Simulation summary

r²SCAN predicts that monoclinic cesium uranyl bromide [P21/c, monoclinic] has a unit cell volume of 624.2 Å³ and a number of formula units Z of 2.
HSE06+D3 gives delta-CsPbI3 [Pnma] a unit cell volume (Z = 4) of 854.0 Å³ and a volume per atom of 42.70 Å³.
LAK gives tetragonal ScTiIrGa [P4mm, tetragonal] a unit cell volume (Z = 1) of 68.49 Å³.
PET-OMat-S (machine-learned potential) gives cubic Ge3As4 [Fd-3m, cubic] a unit cell volume of 1294 Å³ and a number of atoms in the cell of 56.
PET-OMat-S (machine-learned potential) gives trigonal Nb2CN [P3m1, trigonal] a unit cell volume (4 atoms) of 55.92 Å³.
PBEsol predicts that tetragonal ZrVB2 [P4/mmm, tetragonal] has a unit cell volume (4 atoms) of 47.72 Å³ and a volume per atom of 11.93 Å³.
PET-MAD-S 1.6 (machine-learned potential) predicts that orthorhombic Sc2Ru3Ga [Cmmm, orthorhombic] has a unit cell volume of 183.7 Å³, a number of formula units Z of 2 and a volume per atom of 15.31 Å³.
r²SCAN gives monoclinic BaZnIn [C2/m, monoclinic] a unit cell volume of 352.1 Å³, a number of formula units Z of 4 and a volume per atom of 29.34 Å³.